Computed values

* MnS (manganese sulfide) in P6₃/mmc: WC total magnetic moment 0.00 μB per formula unit
* Rb₂MnOF₄ in Cmcm: PBE+U total magnetic moment 0.00 μB per formula unit
* Ti₄GeSi₇ in P1̄: r2SCAN+rVV10 total magnetic moment 0.00 μB per formula unit
* CsLu₂BiO₆ in C2/m: r2SCAN total magnetic moment 0.00 μB per formula unit
* Fe2Sb in P4/nmm: HSE06 (remark: other calculations of this phase find no net moment) total magnetic moment 5.95 μB per formula unit
* La₂NiO₃F₂ in Cccm: PBE total magnetic moment 0.00 μB per formula unit
* cubic perovskite calcium ferrate(IV): optB88-vdW total magnetic moment 3.33 μB per formula unit
* Ca2Ru4ZnGe3 in I4/mmm: r2SCAN total magnetic moment 0.00 μB per formula unit
* HfNi6Si in P4/mmm: r2SCAN total magnetic moment 0.00 μB per formula unit
* Ca₃Co₂O₇ in Cmc2₁: r2SCAN total magnetic moment 0.00 μB per formula unit
* NiFeF₆ in P4/m: r2SCAN+U total magnetic moment 0.00 μB per formula unit
* LiBaNpN₃ in Cmcm: r2SCAN total magnetic moment 0.00 μB per formula unit
* NiCr₃Ru₄(BO₃)₈ in R3̄: r2SCAN (remark: the magnetic order is undecided) total magnetic moment 6.0 μB per formula unit
* Ni₅Ag₃ in Pmm2: OFR2 (remark: another spin order may be lower) total magnetic moment 2.47 μB per formula unit
* NbMn₄Cd in F4̄3m: HSE06 (remark: another spin order may be lower) total magnetic moment 13.12 μB per formula unit
* TbAl₂ (terbium dialuminide) in P6/mmm: r2SCAN (remark: 4f moments left out) total magnetic moment 0.00 μB per formula unit